Computed values

With r2SCAN+rVV10, we obtain for Ba₃Ga₂As₄ (space group C2/m) an EFG Vzz (Ga) of -5.32 ×10²¹ V/m², an EFG asymmetry (Ga) of 0.26, an abs(CQ) for Ga of 22.0 MHz and a highest Ga NQR frequency of 11.1 MHz.
With r2SCAN+U+rVV10, we obtain for MnFe2I8 (space group C2/m) an EFG Vzz (Mn) of 1.07 ×10²¹ V/m², an EFG asymmetry (Mn) of 0.22, an abs(CQ) for Mn of 8.50 MHz, a highest Mn NQR frequency of 2.53 MHz, an EFG Vzz (Fe) of -3.25 ×10²¹ V/m² and an EFG asymmetry (Fe) of 0.61.
Calculations on tremolite (Ca₂Mg₅Si₈O₂₂(OH)₂) with DFT (r2SCAN) yield an EFG Vzz (Ca) of 4.40 ×10²¹ V/m², an EFG asymmetry (Ca) of 0.97, an abs(CQ) for Ca of 4.34 MHz, a highest Ca NQR frequency of 0.835 MHz, an EFG Vzz (H) of 4.58 ×10²¹ V/m² and an EFG asymmetry (H) of 0.00.
Calculations on Sc₂ZrPd₅ (space group Pbam) with DFT (r2SCAN) yield an EFG Vzz (Sc) of -1.12 ×10²¹ V/m², an EFG asymmetry (Sc) of 0.95, an abs(CQ) for Sc of 5.95 MHz, a highest Sc NQR frequency of 1.15 MHz, an EFG Vzz (Zr) of -7.21 ×10²¹ V/m² and an EFG asymmetry (Zr) of 0.57.
With DFT (r2SCAN), we obtain for Hf2Al3Ge3 (space group P-4m2) an EFG Vzz (Hf) of -5.20 ×10²¹ V/m², an EFG asymmetry (Hf) of 0.16, an abs(CQ) for Hf of 423 MHz and a highest Hf NQR frequency of 90.5 MHz.
With DFT (r2SCAN), we obtain for VMn₄Ru (space group C2) an EFG Vzz (V) of 0.85 ×10²¹ V/m², an EFG asymmetry (V) of 0.83, an abs(CQ) for V of 1.07 MHz, a highest V NQR frequency of 0.213 MHz, an EFG Vzz (Ru) of 3.32 ×10²¹ V/m² and an EFG asymmetry (Ru) of 0.11.
With DFT (r2SCAN), we obtain for Mg2PdGa8 (space group P4/mmm) an EFG Vzz (Mg) of 0.36 ×10²¹ V/m², an EFG asymmetry (Mg) of 0.00, an abs(CQ) for Mg of 1.73 MHz and a highest Mg NQR frequency of 0.518 MHz.
With r2SCAN+rVV10, we obtain for CaCuBi₂ (space group P4/nmm) an EFG Vzz (Ca) of -0.21 ×10²¹ V/m², an EFG asymmetry (Ca) of 0.00, an abs(CQ) for Ca of 0.204 MHz, a highest Ca NQR frequency of 0.044 MHz, an EFG Vzz (Cu) of 0.30 ×10²¹ V/m² and an EFG asymmetry (Cu) of 0.00.
Calculations on NaNbOCl4 (space group C2) with r2SCAN+rVV10 yield an EFG Vzz (Na) of 0.50 ×10²¹ V/m², an EFG asymmetry (Na) of 0.45, an abs(CQ) for Na of 1.25 MHz, a highest Na NQR frequency of 0.648 MHz, an EFG Vzz (Nb) of -15.7 ×10²¹ V/m² and an EFG asymmetry (Nb) of 0.28.
With DFT (r2SCAN), we obtain for Sc₃RuSi₃ (space group C2/m) an EFG Vzz (Ru) of -3.17 ×10²¹ V/m², an EFG asymmetry (Ru) of 0.69, an abs(CQ) for Ru of 35.2 MHz and a highest Ru NQR frequency of 9.81 MHz.
With DFT (r2SCAN), we obtain for Nb2CuP (space group P21/m) an EFG Vzz (Cu) of 2.52 ×10²¹ V/m², an EFG asymmetry (Cu) of 0.38, an abs(CQ) for Cu of 13.4 MHz, a highest Cu NQR frequency of 6.86 MHz, an EFG Vzz (P) of 0.94 ×10²¹ V/m² and an EFG asymmetry (P) of 0.63.
With DFT (r2SCAN), we obtain for CrNi3Ir (space group P21/m) an EFG Vzz (Cr) of -1.65 ×10²¹ V/m², an EFG asymmetry (Cr) of 0.28, an abs(CQ) for Cr of 5.97 MHz and a highest Cr NQR frequency of 3.02 MHz.
Calculations on Ti2Cu2AuZn2 (space group R-3m) with DFT (r2SCAN) yield an EFG Vzz (Ti) of -0.83 ×10²¹ V/m², an EFG asymmetry (Ti) of 0.39, an abs(CQ) for Ti of 4.96 MHz, a highest Ti NQR frequency of 1.05 MHz, an EFG Vzz (Cu) of 1.24 ×10²¹ V/m² and an EFG asymmetry (Cu) of 0.20.
Calculations on Sr₂Cu₆Zn₃ (space group R3̄c) with DFT (r2SCAN) yield an EFG Vzz (Sr) of 3.10 ×10²¹ V/m², an EFG asymmetry (Sr) of 0.00, an abs(CQ) for Sr of 22.9 MHz, a highest Sr NQR frequency of 3.81 MHz, an EFG Vzz (Cu) of 4.00 ×10²¹ V/m² and an EFG asymmetry (Cu) of 0.73.
With r2SCAN+rVV10, we obtain for KTe₂F₉ (space group P1̄) an EFG Vzz (K) of 1.14 ×10²¹ V/m², an EFG asymmetry (K) of 0.98, an abs(CQ) for K of 1.66 MHz and a highest K NQR frequency of 0.952 MHz.
Calculations on AgGaSeS (space group Cc) with DFT (r2SCAN) yield an EFG Vzz (Ag) of 6.07 ×10²¹ V/m², an EFG asymmetry (Ag) of 0.15, an EFG Vzz (Ga) of -0.25 ×10²¹ V/m², an EFG asymmetry (Ga) of 0.99, an abs(CQ) for Ga of 1.04 MHz and a highest Ga NQR frequency of 0.599 MHz.